Calculated properties

- TaFeBi (F-43m): MACE-MPA-0 (machine-learned potential) volume of the unit cell 215.0 Å³, number of formula units Z 4
- NbVPd14 (P4/mmm): r²SCAN cell volume (Z = 1) 238.7 Å³
- Pb<sub>4</sub>CdSeS<sub>2</sub>Te<sub>2</sub> (C2/m): SevenNet-0 (machine-learned potential) unit cell volume (Z = 4) 1175 Å³
- MoOS (P4/nmm): PBE+D3(BJ) cell volume V 80.67 Å³, number of atoms in the cell 6
- MnH2Cl2 (No. 12): r²SCAN+U+rVV10 unit cell volume (Z = 2) 192.4 Å³
- CaMgHfGe<sub>2</sub> (Cmmm): MACE-MPA-0 (machine-learned potential) unit cell volume 417.9 Å³, number of formula units Z 4, volume per atom 20.89 Å³
- Ca6BiO8 (Fm-3m): r²SCAN cell volume V (Z = 4) 893.4 Å³
- Fe<sub>5</sub>Hg (Cmmm): r²SCAN unit cell volume 160.0 Å³, number of atoms in the cell 12
- B2 WMo: optB86b-vdW volume of the conventional unit cell 31.52 Å³, number of atoms in the cell 2
- Rb<sub>3</sub>AlS<sub>3</sub> (C2/m): r²SCAN unit-cell volume 884.2 Å³, number of atoms in the cell 28, volume per atom 31.58 Å³
- GaAsO<sub>3</sub> (R-3): r²SCAN cell volume (hexagonal axes, 30 atoms) 415.5 Å³
- Sn<sub>3</sub>Pb<sub>3</sub>Se<sub>5</sub>Te (P4mm): GGA-PBEsol conventional cell volume 339.6 Å³, number of atoms in the cell 12, volume per atom 28.30 Å³
- LaMgAl (P-62m): r²SCAN unit cell volume 241.8 Å³, number of atoms in the cell 9, volume per atom 26.87 Å³
- wurtzite-stannite Cu<sub>2</sub>ZnSnS<sub>4</sub>: GAM conventional cell volume 340.7 Å³, number of formula units Z 2, volume per atom 21.29 Å³
- VPd<sub>2</sub>Pt<sub>5</sub> (Pbam): r²SCAN unit-cell volume (16 atoms) 238.4 Å³
- Cu<sub>3</sub>As (Pm-3m): TPSSh unit cell volume (Z = 1) 94.88 Å³, volume per atom 23.72 Å³
- cubic Cu<sub>3</sub>N: r²SCAN cell volume 54.32 Å³, number of atoms in the cell 4, volume per atom 13.58 Å³
- Ho<sub>4</sub>SnSe<sub>3</sub> (I4/mmm): r²SCAN+rVV10 volume of the conventional unit cell (Z = 2) 393.1 Å³, volume per atom 24.57 Å³
- TaTiAl<sub>10</sub> (R-3): EAM (force field) (remark: doubtful: it relaxed to a cell whose proportions differ from the given one's by over 8%) volume of the conventional unit cell (hexagonal axes) 612.3 Å³, number of formula units Z 3, volume per atom 17.01 Å³
- PrCo2Si2 (I4/mmm): GGA-PBEsol conventional cell volume (10 atoms) 146.5 Å³
- Pd2PtTl (I4/mmm): r²SCAN cell volume 133.0 Å³, number of atoms in the cell 8, volume per atom 16.63 Å³
- Ca11Bi2O11 (C2/m): rev-vdW-DF2 conventional cell volume (Z = 2) 750.7 Å³
- Ba3SrNb2O9 (P-3m1): SevenNet-0 (machine-learned potential) unit cell volume 246.3 Å³, number of formula units Z 1
- RbNaSe (Cmcm): MACE-MPA-0 (machine-learned potential) unit cell volume 424.7 Å³, number of atoms in the cell 12
- Ag<sub>2</sub>Au<sub>4</sub>In (Cm): PET-OMAD-S (machine-learned potential) volume of the conventional unit cell 243.1 Å³, number of atoms in the cell 14
- Au<sub>3</sub>Ag (Pmm2): r²SCAN unit cell volume (4 atoms) 70.02 Å³
- orthorhombic CaTiO3 (Pnma): GGA-PBEsol unit cell volume 220.6 Å³, number of formula units Z 4
- Sr<sub>7</sub>CrZr<sub>8</sub>(BO<sub>3</sub>)<sub>16</sub> (P-1): r²SCAN0 unit cell volume (Z = 1) 948.8 Å³
- WMoC (I-4m2): GGA-PBEsol conventional cell volume (12 atoms) 145.6 Å³, volume per atom 12.13 Å³
- FeMoCl6 (R3): r²SCAN+U+rVV10 cell volume (hexagonal axes) 1065 Å³, number of formula units Z 6
- Cu<sub>2</sub>GeSe<sub>3</sub> (Cc): GGA-PBE unit-cell volume (Z = 4) 559.0 Å³, volume per atom 23.29 Å³
- Ca2Cu2Ga (Immm): GGA-PBEsol unit cell volume (10 atoms) 199.8 Å³